Calculated properties

* TiNbSi [P3m1]: PBEsol unit cell volume 50.29 Å³, number of atoms in the cell 3, volume per atom 16.76 Å³
* ErNiGe [Pnma]: r2SCAN unit cell volume (12 atoms) 204.8 Å³
* IrTe2 [C2/m]: MACE-MPA-0 (machine-learned potential) unit cell volume 445.4 Å³, number of atoms in the cell 18
* SrAg2Se2 [P-3m1]: HISS+SOC unit cell volume (Z = 1) 124.6 Å³
* vacancy-ordered double perovskite Cs2TiI6: r²SCAN+rVV10 unit cell volume (Z = 4) 1494 Å³, volume per atom 41.50 Å³
* Cu2Al [P-3m1]: PET-OMAD-S (machine-learned potential) unit cell volume (Z = 2) 73.53 Å³
* TaAl7 [Fm-3m]: r2SCAN unit cell volume 511.7 Å³, number of formula units Z 4, volume per atom 15.99 Å³
* TaSiC2 [Pmm2]: PBEsol unit cell volume 45.73 Å³, number of atoms in the cell 4, volume per atom 11.43 Å³
* β-CdP2 [P43212]: revPBE+D3 unit cell volume (Z = 8) 540.0 Å³
* Ga3SiCN3 [Pm]: r2SCAN unit cell volume (Z = 1) 88.56 Å³, volume per atom 11.07 Å³
* In4Sb2Te9 [C2/m]: rev-vdW-DF2 unit cell volume 961.4 Å³, number of formula units Z 2
* SnGe3Si6 [R3m]: r2SCAN unit cell volume (hexagonal axes) 667.0 Å³, number of formula units Z 3
* Ca2AgSbS4 [Cmmm]: PBEsol unit cell volume 344.0 Å³, number of atoms in the cell 16
* ordered Cd0.25Zn0.75O [Amm2]: MACE-MPA-0 (machine-learned potential) unit cell volume 215.8 Å³, number of atoms in the cell 16, volume per atom 13.49 Å³
* BaSrHf2O6 [I-42m]: r2SCAN unit cell volume 280.5 Å³, number of formula units Z 2
* RbFeF5 [P4/m]: r²SCAN+U unit cell volume 114.8 Å³, number of formula units Z 1, volume per atom 16.40 Å³
* Cs2GeF2Cl4 [I4/mmm]: SevenNet-l3i5 (machine-learned potential) unit cell volume 539.6 Å³, number of atoms in the cell 18, volume per atom 29.98 Å³
* SrCa2Al2As4 [C2/m]: HSE06 unit cell volume 479.0 Å³, number of atoms in the cell 18
* Ni5Zn2Sb [I4/mmm]: r2SCAN unit cell volume (16 atoms) 193.3 Å³
* α-Tb2S3: r2SCAN unit cell volume 435.8 Å³, number of atoms in the cell 20
* zinc-blende GaAs [F-43m]: r²SCAN+D3(BJ) unit cell volume (8 atoms) 180.6 Å³
* La2MgTe4 [I-42d]: r²SCAN+rVV10 unit cell volume 879.2 Å³, number of atoms in the cell 28, volume per atom 31.40 Å³
* Mg3Pt [I4/mcm]: r2SCAN unit cell volume 286.4 Å³, number of atoms in the cell 16, volume per atom 17.90 Å³
* InP [P42/mnm]: GFN1-xTB (tight binding) unit cell volume (Z = 4) 226.6 Å³
* Cs2PdSe8 [I41/acd]: r²SCAN0 unit cell volume 3019 Å³, number of atoms in the cell 88, volume per atom 34.31 Å³
* TiOF [Pmmn]: rev-vdW-DF2 unit cell volume 69.30 Å³, number of atoms in the cell 6, volume per atom 11.55 Å³
* CsRbF2 [P4/mmm]: r²SCAN+D3(BJ) unit cell volume 98.69 Å³, number of formula units Z 1, volume per atom 24.67 Å³
* WMoS2Se2 [P-6m2]: PBE+D3(BJ) unit cell volume 111.0 Å³, number of formula units Z 1
* FeWCl6 [C2/c]: r²SCAN+U+rVV10 unit cell volume 774.4 Å³, number of atoms in the cell 32
* Al2TiO5 [C2/c]: r2SCAN unit cell volume (32 atoms) 299.8 Å³
* Pt2ZrGa [Cmcm]: r2SCAN unit cell volume (16 atoms) 267.7 Å³
* NiPt2Te6 [R-3]: LDA unit cell volume (hexagonal axes) 623.2 Å³, number of atoms in the cell 27